Computed values

Task: estimate the DFT-HSE06 result for In6Se7 (P21/m).
Answer: net magnetic moment 0.00 μB per formula unit

Task: estimate the DFT-HSE06 result for TlFeMo2O8 (P-3m1, trigonal) (remark: the magnetic order is undecided).
Answer: net magnetic moment 0.00 μB per formula unit

Task: estimate the DFT-r2SCAN result for antiperovskite Mn3ZnN (Pm-3m) (remark: the magnetic order is undecided).
Answer: net magnetic moment 0.00 μB per formula unit

Q: What does vdW-DF2 give for CoPt8 (I4/mmm)?
A: The net magnetic moment is 3.63 μB per formula unit.

Task: estimate the DFT-PBEsol result for beta-FeB (Pnma, orthorhombic).
Answer: net magnetic moment 1.11 μB per formula unit

Task: estimate the DFT-r2SCAN result for Ir4Co6NiPtAl4 (Fmmm) (remark: another spin order may be lower).
Answer: net magnetic moment 13.07 μB per formula unit

Q: What does DFT-r2SCAN give for Zr2Zn3Ga (Fmmm, orthorhombic)?
A: The net magnetic moment is 0.00 μB per formula unit.

Task: estimate the r²SCAN+U result for CuMnTeO6 (P4_2nm, tetragonal).
Answer: net magnetic moment 2.00 μB per formula unit

Task: estimate the r²SCAN+U result for double perovskite Sr2NiUO6.
Answer: net magnetic moment 0.00 μB per formula unit

Task: estimate the r²SCAN+rVV10 result for TaBF8 (P21).
Answer: net magnetic moment 0.00 μB per formula unit

Q: What does DFT-HSE06 give for TiMnTe4 (P-3m1)?
A: The net magnetic moment is 3.14 μB per formula unit.

Task: estimate the r²SCAN+rVV10 result for Ag2Be3Te4 (P-4m2, tetragonal).
Answer: net magnetic moment 0.00 μB per formula unit

Q: What does vdW-DF3-opt2 give for SrI2 (P-3m1, trigonal)?
A: The net magnetic moment is 0.00 μB per formula unit.

Task: estimate the DFT-r2SCAN result for Rb2Cu4TeS3 (P4/mmm, tetragonal).
Answer: net magnetic moment 0.00 μB per formula unit

Q: What does DFT-r2SCAN give for SrPdO3 (Cmcm, orthorhombic)?
A: The net magnetic moment is 0.00 μB per formula unit.

Q: What does r²SCAN+D3 give for FeBr2 (P-3m1, trigonal) (remark: D3 may have made this false; in its own antiferromagnetic order)?
A: The net magnetic moment is 0.00 μB per formula unit.